Simulation summary

Task: estimate the r2SCAN+rVV10 result for monoclinic potassium thallium gallium sulfide (KTlGa2S4) [C2/c, No. 15].
Answer: formation enthalpy -1.01 eV/atom

Task: estimate the r2SCAN meta-GGA result for ZrMnPt6 [P4/mmm].
Answer: formation enthalpy -0.83 eV/atom

Task: estimate the PET-OMAD-S (machine-learned potential) result for ScHf2TaC4 [P2/m].
Answer: formation enthalpy -0.87 eV/atom

Task: estimate the r2SCAN meta-GGA result for tetragonal Ba2MgZn3Sn4 intermetallic [P-4m2, No. 115].
Answer: formation enthalpy -0.49 eV/atom

Task: estimate the r2SCAN meta-GGA result for VP2 [C2/m].
Answer: formation enthalpy -0.66 eV/atom

Task: estimate the rMS-RPBEl result for monoclinic In2Al2SSe3 [Cm, No. 8] (remark: doubtful: it includes the strain energy of another functional's geometry).
Answer: formation enthalpy -0.62 eV/atom

Q: What does r2SCAN+rVV10 give for monoclinic Ga2TeSe2 [Cc, No. 9]?
A: The formation enthalpy is -0.57 eV/atom.

Q: What does r2SCAN meta-GGA give for orthorhombic manganese cobalt boride (MnCo2B) [Pnma, No. 62]?
A: The formation enthalpy is -0.27 eV/atom.

Task: estimate the OFR2 result for trigonal Zn5HgS2Te4 [P3m1, No. 156] (remark: doubtful: it includes the strain energy of another functional's geometry).
Answer: formation enthalpy -0.48 eV/atom

Task: estimate the r2SCAN+U result for orthorhombic copper iron oxide (Cu3FeO6) [Cmmm, No. 65].
Answer: formation enthalpy -0.76 eV/atom

Task: estimate the DFT (PBEsol) result for CeNb2C3 [P-3m1].
Answer: formation enthalpy -0.48 eV/atom

Task: estimate the r2SCAN meta-GGA result for a random solid solution of Zr0.5Ti0.5Si [Pnma, No. 62].
Answer: formation enthalpy -0.85 eV/atom

Task: estimate the r2SCAN+D4 result for trigonal Ti4Sb7Se17 [P3, No. 143].
Answer: formation enthalpy -0.64 eV/atom

Task: estimate the r2SCAN+rVV10 result for monoclinic rubidium nickel neptunium selenide (RbNiNpSe3) [P21/m, No. 11].
Answer: formation enthalpy -1.29 eV/atom

Task: estimate the r2SCAN meta-GGA result for orthorhombic barium strontium magnesium telluride (BaSr2MgTe4) [Imma, No. 74].
Answer: formation enthalpy -1.70 eV/atom

Q: What does r2SCAN meta-GGA give for Sr2InHfO6 [P21/c]?
A: The formation enthalpy is -2.82 eV/atom.

Q: What does r2SCAN meta-GGA give for CaTi4Rh5 [P4/mmm]?
A: The formation enthalpy is -0.77 eV/atom.

Q: What does r2SCAN meta-GGA give for orthorhombic cobalt boride (Co2B) [Fddd, No. 70] (spins ferromagnetic)?
A: The formation enthalpy is -0.21 eV/atom.

Q: What does r2SCAN+rVV10 give for monoclinic Na2Ga2TeSe3 [C2, No. 5]?
A: The formation enthalpy is -0.92 eV/atom.

Q: What does r2SCAN meta-GGA give for MAX-phase V2GaC?
A: The formation enthalpy is -0.59 eV/atom.

Task: estimate the r2SCAN meta-GGA result for monoclinic strontium lanthanum niobium arsenide (Sr2La2NbAs5) [P21/m, No. 11] (no spin).
Answer: formation enthalpy -1.32 eV/atom

Q: What does r2SCAN meta-GGA give for tetragonal CaMgGa2 intermetallic [P4/mmm, No. 123]?
A: The formation enthalpy is -0.35 eV/atom.

Task: estimate the SevenNet-l3i5 (machine-learned potential) result for SrAsO3 [C2/m].
Answer: formation enthalpy -1.89 eV/atom

Q: What does r2SCAN meta-GGA give for tetragonal MnIr8 intermetallic [I4/mmm, No. 139]?
A: The formation enthalpy is -0.10 eV/atom.